DFT results

crystal  space group  system  functional  remark  result
Ba3MgTa2O9  P-3m1  -  GGA-PBEsol  -  energy of formation -3.1 eV per atom
Y5Al2Ge  I4/mcm, no. 140  -  r²SCAN  -  energy of formation -0.5 eV per atom
Sc5FePo6  P-31m, no. 162  -  r²SCAN  not the ground state  density of states within about 0.4 eV of the Fermi level 0.701 states/eV per atom; spin polarisation near the Fermi level -17.87 %; largest spin moment on one atom 2.978 μB
MnOsAl3  I4mm, no. 107  -  r²SCAN, with independent particles  -  film's extinction coefficient k at 193 nm 2.33; film's refractive index n at 193 nm 2.19; thickness for an optical density of 3 at 193 nm 45 nm
Na2Ga2GeS6  Fdd2, no. 43  -  r²SCAN  -  strongest infrared line 362 cm-1; strongest infrared line's intensity 304 km/mol; total infrared intensity 3018 km/mol; highest polar longitudinal frequency 417 cm-1
Ag2CdGeO4  I-4, no. 82  -  r²SCAN  has imaginary modes  most imaginary phonon frequency -80 cm-1
AgRuF7  P21/c  -  r²SCAN  -  mean electron mass 2.60 electron masses
NaScSn2Cl8  P2/m  -  r²SCAN+rVV10  -  distance to the next valence band 0.20 eV
PbS(100) on a BeO(10-10) substrate  -  -  r²SCAN+rVV10  -  work of separation 0.868 J/m²; shortest distance across 2.40 Å; interface dipole -0.385 eV
MgPd(111) on a Pd3P2S8(0001) substrate  -  -  r²SCAN+rVV10  this method failed a lab check: work of separation  work of separation 0.45 J/m²
BaMn2Ga9  P6/mmm, no. 191  -  r²SCAN  -  electrons per atom (filled shells, Ba 5p) 5.9; band centre from the Fermi level (filled shells, Ba 5p) -13.95 eV; electrons per atom (filled shells, Mn 3d) 5.9; band centre from the Fermi level (filled shells, Mn 3d) -2.29 eV; electrons per atom (filled shells, Ga 4s) 1.2; band centre from the Fermi level (filled shells, Ga 4s) -5.95 eV
TlCO3  R-3  -  r²SCAN  -  electron density of states mass 0.85 m_e; effective density of conduction states at 300 K 2e+19 per cm³; distance to the next conduction band 3.21 eV; hole mass 3.0 m_e; hole density of states mass 8.4 m_e; effective density of valence states at 300 K 6.1e+20 per cm³
ordered Sc0.2In0.4Ga0.4N  Cm, no. 8  point defect Al_In (site 2 of 2), 1/6 substitution  PBE0+SOC  -  theoretical widest gap near the Fermi level 3.145 eV; theoretical gap between filled and empty levels 3.145 eV
Sc3NiC4  Immm, no. 71  -  r²SCAN  -  permittivity at 633 nm (ε1) -1.9; permittivity at 633 nm (ε2) 12
trigonal SiO2(01-11)/GeS(100)  -  -  r²SCAN+rVV10 with HSE06 band edges  -  valence offset (film less substrate) -3.18 eV; conduction offset (film less substrate) 3.00 eV
rock salt GaN  Fm-3m, no. 225  under biaxial strain of +3% in the (110) plane  GFN1-xTB (tight binding)  -  lowest optical phonon at the zone centre (negative if imaginary) -124.7 cm⁻¹
Ti2Nb3Zn3  Pmmm, no. 47  -  r²SCAN  -  states at the Fermi level 0.65 per eV per atom
Cu2ZnGeTe3S  Cm, no. 8  (001) facet, terminated by half a plane of Cu, with 2 Te beneath  r²SCAN+rVV10  -  work function 4.4 eV
ZnHfF6  Fm-3m  holes  HSE06 + SOC  -  Seebeck coefficient at 900 K (doping 1e+18 per cm³) 838 μV/K; Seebeck coefficient at 900 K (doping 1e+19 per cm³) 639 μV/K; Seebeck coefficient at 900 K (doping 1e+20 per cm³) 441 μV/K; Seebeck coefficient at 900 K (doping 1e+21 per cm³) 244 μV/K
K2MnNb6Cl18  R-3, no. 148  -  r²SCAN+U  without LO-TO splitting  top optical phonon 369 cm⁻¹
K4Ba2SnP4  Cc  -  r²SCAN+rVV10  -  energy above hull 0.0 meV/atom; cohesive energy 3.14 eV/atom; density 3.15 g/cm³; formation energy with spin-orbit coupling -0.793 eV/atom
Co3Cu3S8  R-3m, no. 166  point defect Ni_Cu (6-fold site), 1/6 substitution  r²SCAN  -  substitution energy -1.3 eV
Na3SbO3  I-43m, no. 217  point defect Ce_Na  HSE  further charges may be stable  transition level above valence band (+2/0) 2.36 eV; transition level below conduction band (+2/0) 1.73 eV; transition level above valence band (0/-1) 3.55 eV; transition level below conduction band (0/-1) 0.53 eV; transition level above valence band (-1/-2) 3.79 eV; transition level below conduction band (-1/-2) 0.30 eV
KCrSnO4  Pm  -  r²SCAN+U  -  mean Bader basin volume (K) 19.4 Å³; mean Bader basin volume (Cr) 8.1 Å³; mean Bader basin volume (Sn) 10.3 Å³; mean Bader basin volume (O) 15.0 Å³